Computed values

| Formula | Symmetry | System | Theory | Remark | Result | measured |
|---|---|---|---|---|---|---|
| geikielite (MgTiO3) | R-3, no. 148 | uniaxial strain ∥ [1-100]: -1.2% | HSE06 | - | calculated smallest direct gap 5.371 eV; energy relative to the unstrained cell 1.272 meV/atom; uniaxial stress, positive in tension -3.346 GPa | unstrained MgTiO3 (geikielite, R-3): band gap 3.7 eV |
| CaThBr6 | C2/m | - | HSE06+D3(BJ) | - | calculated smallest direct gap 4.949 eV | - |
| YCuSe2 | C2/m, no. 12 | - | SCAN0 | - | calculated smallest direct gap 2.950 eV | - |
| wurtzite CdS | - | uniaxial strain ∥ [1-100]: +0.5% | PBEsol+SOC | - | calculated smallest direct gap 0.983 eV | unstrained CdS (hexagonal, P63mc): band gap 2.42 eV |
| Mg2Cd4Se2S3Te | Cm, no. 8 | - | GW (G0W0 from r²SCAN) | - | calculated smallest direct gap 2.214 eV | - |
| KPbP | P63mc | (11-20) surface, 8.3 Å film | LDA | - | calculated smallest direct gap 0.486 eV | - |
| FrKNaP | P-3m1 | - | BLYP+SOC | doubtful: the gap is so narrow that the bands may be crossed or inverted | calculated smallest direct gap 0.043 eV | - |
| wurtzite MgTe | P63mc | at 3 GPa | LDA | - | calculated smallest direct gap 2.543 eV | MgTe (β, wurtzite, P63mc) at ambient pressure: band gap 3.49 eV (direct) |
| MgCdZn4Se6 | P3m1 | -2.25% uniaxial strain along [1-100] | GLLB-SC | - | calculated smallest direct gap 1.787 eV | - |
| CdSbO2Cl | C2/m, no. 12 | - | r²SCAN+D3(BJ)-ATM | - | calculated smallest direct gap 2.324 eV | - |
| CsKLi2ZrS4 | P2, no. 3 | - | HSE06 | - | calculated smallest direct gap 4.100 eV; hole mass (harmonic mean over directions) 1.313 m_e | - |
| ZrTiTe3 | P21/m | (010) surface, 5.7 Å film | HSE06 | - | calculated smallest direct gap 0.592 eV | - |
| Mg3Cd2HgS6 | P3m1, no. 156 | - | HSE06 | - | calculated smallest direct gap 2.066 eV | - |
| Cs2NaGaF6 | Fm-3m, no. 225 | - | LDA | - | calculated smallest direct gap 5.978 eV | - |
| Cu2AlBSe4 | I-4 | -3% uniaxial strain along [001] | HSEsol | - | calculated smallest direct gap 2.375 eV; energy relative to the unstrained cell 3.623 meV/atom; uniaxial stress, positive in tension -1.967 GPa | - |
| ZnHg4Se5 | I-4m2, no. 119 | - | PBE0+SOC | - | calculated smallest direct gap 0.686 eV | - |
| HgHI | P1 | - | HSE06+D3(BJ) | - | calculated smallest direct gap 2.737 eV | - |
| HgCN2 | P21/c, no. 14 | uniaxial strain ∥ [001]: -1.2% | r²SCAN+rVV10 | - | calculated smallest direct gap 2.360 eV | - |
| B3N2As | R32, no. 155 | - | SCAN0 | - | calculated smallest direct gap 3.413 eV | - |
| Cs2MgH4 | I4/mmm, no. 139 | - | HISS | - | calculated smallest direct gap 4.691 eV | - |
| CaV2O6 | P-31m, no. 162 | - | B3LYP | - | calculated smallest direct gap 3.503 eV | - |
| SrScAgTe3 | C2/m | - | PBE0 | - | calculated smallest direct gap 1.736 eV | - |
| FrRbAg2Te2 | P-3m1, no. 164 | shear strain of +1.12% between the [11-20] and [1-100] directions | HSE06 | - | calculated smallest direct gap 1.174 eV; energy relative to the unstrained cell 0.254 meV/atom; shear stress 0.194 GPa | - |
| SrMg2H6 | P4/mmm, no. 123 | under 16 GPa pressure | HSE06 | - | calculated smallest direct gap 3.624 eV | - |